ordered CdS0.5Se0.5 in P4/mmm by LDA (remark: doubtful) => density of states within about 0.4 eV of the Fermi energy 0.149 states/eV per atom
TaV4Cr in F-43m, H(i)⁰, 24-atom cell by LDA => density of states within about 0.4 eV of the Fermi energy 0.738 states/eV per atom
ordered Sc0.5Al0.5Hf1.5Zr0.5N in P3m1 by GGA-PBE => density of states within about 0.4 eV of the Fermi energy 0.627 states/eV per atom
L12 Pd3Au by GGA-PBEsol (remark: doubtful) => density of states within about 0.4 eV of the Fermi energy 1.181 states/eV per atom
CdCuSe2 in R3m, Cl(Se) (next to 1 Cd and 3 Cu), 12.5% Cl by GGA-PBEsol => density of states within about 0.4 eV of the Fermi energy 0.504 states/eV per atom
AlB2-type scandium diboride by LDA => density of states within about 0.4 eV of the Fermi energy 0.298 states/eV per atom
CrMoCN in P-6m2 by GGA-PBE => density of states within about 0.4 eV of the Fermi energy 0.408 states/eV per atom
B2 YZn by r²SCAN (remark: doubtful: the average over energy may be far from the value at the Fermi level itself, and can even change the other way) => density of states within about 0.4 eV of the Fermi energy 0.785 states/eV per atom
cobalt aluminide in R-3m by revTPSS (remark: doubtful) => density of states within about 0.4 eV of the Fermi energy 0.394 states/eV per atom
IrNi3GeSi3 in Pm, Ga(Si) (next to 2 Ge, 1 Ir and 5 Ni), 1 in 12 by GGA-PBEsol => density of states within about 0.4 eV of the Fermi energy 0.290 states/eV per atom
CoNb3S6 in P6_322, +3% biaxial strain in the (0001) plane, other dimensions held by GFN1-xTB (tight binding) => density of states within about 0.4 eV of the Fermi energy 0.921 states/eV per atom, strain energy per atom 13.56 meV atom⁻¹, average of the two in-plane principal stresses (tension taken as positive) 4.196 GPa
rock-salt YS in Fm-3m by PW91 => density of states within about 0.4 eV of the Fermi energy 0.419 states/eV per atom
Zr2TaB6 in R-3m by GGA-PBEsol => density of states within about 0.4 eV of the Fermi energy 0.201 states/eV per atom, Hill shear modulus 232.5 GPa, E_Hill 543.2 GPa, maximum zone-centre vibrational frequency of the computational cell 796.9 cm^-1, ΔE_mix vs. P6/mmm ZrB2 and P6/mmm TaB2 -14.17 meV atom⁻¹, VRH Poisson's ratio 0.168
pyrite palladium diselenide, Sb(Se), 12.5% Sb by GGA-PBE => density of states within about 0.4 eV of the Fermi energy 0.544 states/eV per atom
TiMoIr3Co3 in Pm, Ru(Ir) (site 1 of 3), 16.7% Ru by GGA-PBEsol => density of states within about 0.4 eV of the Fermi energy 0.945 states/eV per atom
RuCo2NiSi8 in Cm, +2.25% shear strain between [010] and [001] by GGA-PBE => density of states within about 0.4 eV of the Fermi energy 0.365 states/eV per atom, strain energy per atom 1.397 meV atom⁻¹, shear stress 1.417 GPa
rhodium in Fm-3m by LDA => density of states within about 0.4 eV of the Fermi energy 1.311 states/eV per atom
Hf3NbB8 in P6/mmm by GGA-PBEsol => density of states within about 0.4 eV of the Fermi energy 0.172 states/eV per atom, Hill shear modulus 243.0 GPa, E_Hill 562.6 GPa, second-order elastic constant C11 618.4 GPa, second-order elastic constant C12 81.13 GPa, second-order elastic constant C13 155.8 GPa
ordered SnSb0.75As0.25 in Pm-3m by GGA-PBE (remark: doubtful) => density of states within about 0.4 eV of the Fermi energy 0.479 states/eV per atom
Zr10Al6O in P-31m by GGA-PBEsol => density of states within about 0.4 eV of the Fermi energy 0.882 states/eV per atom
CsCl-type ScCd by LDA => density of states within about 0.4 eV of the Fermi energy 0.972 states/eV per atom
ScInZr2N4 in R3m, Al substituting for In, 1 in 4 by GGA-PBEsol => density of states within about 0.4 eV of the Fermi energy 0.209 states/eV per atom
ordered Sn0.25Ge0.75 in P6_3mc, Sn(i)⁰, 32-atom cell by PBE+D3(BJ) => density of states within about 0.4 eV of the Fermi energy 0.224 states/eV per atom
L12 Ti3Al in Pm-3m by LDA => density of states within about 0.4 eV of the Fermi energy 1.117 states/eV per atom
Mg3PbS4 in Pm-3m by r²SCAN => density of states within about 0.4 eV of the Fermi energy 0.019 states/eV per atom, ΔE_mix vs. Fm-3m PbS and Fm-3m MgS 175.7 meV atom⁻¹
Ag3Pb in Pm-3m by GGA-PBEsol (remark: doubtful: the k-mesh, or the interpolation on it, may be too coarse) => density of states within about 0.4 eV of the Fermi energy 0.293 states/eV per atom
Ca3Ga8 in Immm by r²SCAN+rVV10 => density of states within about 0.4 eV of the Fermi energy 0.309 states/eV per atom
hexagonal tungsten carbide in P-6m2 by rVV10 => density of states within about 0.4 eV of the Fermi energy 0.143 states/eV per atom, direction-averaged Drude plasma frequency 3.163 eV, Drude ħω_p (ab-plane component) 3.201 eV, c-axis Drude plasma frequency 3.086 eV, product of resistivity and electron mean free path, averaged over directions 26.68 10⁻¹⁶ Ω m², basal-plane ρλ 25.20 10⁻¹⁶ Ω m²
TiOTe in P3m1, Fe(Ti), 1 in 9 by GGA-PBEsol => density of states within about 0.4 eV of the Fermi energy 0.505 states/eV per atom, spin polarisation in the vicinity of the Fermi level -12.70 %, net μ_spin per cell 2.901 μB, maximum local spin moment 2.781 μB
ordered TaNSe0.75S0.25 in I4mm by GGA-PBEsol => density of states within about 0.4 eV of the Fermi energy 0.098 states/eV per atom, Hill shear modulus 64.93 GPa, E_Hill 176.1 GPa, maximum zone-centre vibrational frequency of the computational cell 725.8 cm^-1, ΔE_mix vs. P4/nmm TaNS and P4/nmm TaNSe 7.941 meV atom⁻¹, VRH Poisson's ratio 0.356
YZrB4 in Pmmm by r²SCAN+rVV10 => density of states within about 0.4 eV of the Fermi energy 0.194 states/eV per atom
rock-salt TiN in Fm-3m by MS2 => density of states within about 0.4 eV of the Fermi energy 0.401 states/eV per atom